formula  space group  functional  remark  result
LiCaPd2Sb2  P-3m1  r2SCAN  -  net magnetic moment per f.u. 0.00 Bohr magnetons
Pd7Pt3Cu2  P2/m  r2SCAN  -  magnetic moment 1.65 μB per formula unit
NaCl-type YH  Fm-3m  r2SCAN  -  magnetic moment per formula unit 0.00 μB
Fe$_{3}$ZnC  Pm-3m  OFR2  -  net magnetic moment 4.08 μB/formula unit
ThMn$_{3}$CoB  P6/mmm  r2SCAN  -  net moment per formula unit 9.83 μB
Na3LuF6  Ia-3  r2SCAN  -  net magnetic moment 0.00 μB per formula unit
HfCuGeAs  P4/nmm  r2SCAN  -  net moment per formula unit 0.00 μB
Fe2VO5  Cmcm  PBE+U  -  magnetic moment per formula unit 0.00 μB
full-Heusler Mn$_{2}$VAl  -  RPBE  -  net moment 2.0 μB/formula unit
KLiS  P4/nmm  r2SCAN+rVV10  -  total magnetic moment 0.00 μB per formula unit
WCo$_{3}$  P-6m2  WC  other calculations of this phase find no net moment  net moment per formula unit 3.59 μB
CrZn7Ir  Imm2  r2SCAN  another spin order may be lower  magnetic moment 3.45 μB per formula unit
ScPtIn  P-62m  r2SCAN  -  net magnetic moment per f.u. 0.00 Bohr magnetons
Ba$_{3}$Mn$_{2}$Ni$_{4}$As$_{6}$  I4mm  r2SCAN  -  magnetic moment 0.00 μB per formula unit
U$_{2}$IrC$_{2}$  I4/mmm  r2SCAN  -  magnetic moment per formula unit 2.64 μB
AgAu$_{5}$Si  P4/mmm  rev-vdW-DF2  -  net magnetic moment 0.00 μB per formula unit
Ti4NbRu  C2/m  r2SCAN  -  net magnetic moment per f.u. 0.27 Bohr magnetons
Ti$_{5}$Ga$_{3}$O  P6$_{3}$/mcm  r2SCAN  the magnetic order is undecided  magnetic moment per formula unit 0.00 μB
VCu$_{2}$Al  Fm-3m  LDA  another spin order may be lower  total spin moment per formula unit 1.30 μB
Na$_{2}$Ba$_{5}$Sr$_{10}$Si$_{32}$  P1  r2SCAN  -  M$_{tot}$ 0.00 μB per formula unit
rhodochrosite (MnCO3)  R-3c  r2SCAN+U+rVV10  -  net magnetic moment 0.00 μB per formula unit
V3FeAs4  Pm  r2SCAN  -  net magnetic moment 0.00 μB per formula unit
KNaTiGeO5  P1  r2SCAN  -  magnetic moment 0.00 μB/formula unit
La$_{6}$IrO$_{12}$  R-3  MGGAC  other calculations of this phase find no net moment  magnetic moment per formula unit 3.00 μB